{"compound": "Hf₂TiSnO₈", "space_group": "P4̄2m", "method": "MACE-MPA-0 (machine-learned potential)", "cell volume (Z = 1) [Å³]": 132.2}
{"compound": "Ta₂V₃W", "space_group": "R3̄m", "method": "r2SCAN meta-GGA", "unit cell volume (hexagonal axes, 18 atoms) [Å³]": 278.8}
{"compound": "Mg2InMoO6", "space_group": "P1", "method": "r²SCAN+U", "cell volume (Z = 1) [Å³]": 111.2, "volume per atom [Å³]": 11.12}
{"compound": "MgSnAsSb", "space_group": "R3m", "method": "TM", "unit cell volume (hexagonal axes) [Å³]": 362.0, "number of formula units Z": 3}
{"compound": "Ag4BrCl3", "space_group": "Pm-3m", "method": "GFN1-xTB (tight binding)", "conventional cell volume (8 atoms) [Å³]": 181.0, "volume per atom [Å³]": 22.62}
{"compound": "W₂Mo₅", "space_group": "I4/mmm", "method": "r²SCAN+SOC", "cell volume [Å³]": 220.0, "number of atoms in the cell": 14, "volume per atom [Å³]": 15.71}
{"compound": "Zr₄AlSiC₂", "space_group": "P6̄m2", "method": "GGA-PBEsol", "volume of the conventional unit cell (Z = 1) [Å³]": 131.3}
{"compound": "Nb₂Ti₂CN₂", "space_group": "Imm2", "method": "SevenNet-0 (machine-learned potential)", "volume of the unit cell [Å³]": 164.7, "number of atoms in the cell": 14}
{"compound": "Au₃Ag₂Cu₂Al₂", "space_group": "P3m1", "method": "GGA-PBEsol", "cell volume [Å³]": 136.7, "number of formula units Z": 1, "volume per atom [Å³]": 15.19}
{"compound": "RhNiCu₂", "space_group": "I4̄m2", "method": "GGA-PBEsol", "unit cell volume (8 atoms) [Å³]": 94.01, "volume per atom [Å³]": 11.75}
{"compound": "LaAuIn", "space_group": "P6̄2m", "method": "GGA-PBE", "cell volume [Å³]": 232.6, "number of atoms in the cell": 9}
{"compound": "Ta₅RuRh₄", "space_group": "P4/mmm", "method": "r2SCAN meta-GGA", "unit cell volume [Å³]": 156.7, "number of atoms in the cell": 10}
{"compound": "Cd₆SnO₈", "space_group": "Fm3̄m", "method": "MS1", "unit cell volume [Å³]": 844.3, "number of formula units Z": 4}
{"compound": "YRh₃In₂", "space_group": "P3̄m1", "method": "r2SCAN meta-GGA", "unit cell volume (6 atoms) [Å³]": 104.8}
{"compound": "AlAsO3", "space_group": "Pnma", "method": "HSE06+D3", "unit cell volume [Å³]": 190.8, "number of formula units Z": 4, "volume per atom [Å³]": 9.540}
{"compound": "PbH₄", "space_group": "I4̄3m", "method": "rev-vdW-DF2", "remark": "doubtful: two programs disagree under rev-vdW-DF2", "unit cell volume (10 atoms) [Å³]": 181.2, "volume per atom [Å³]": 18.12}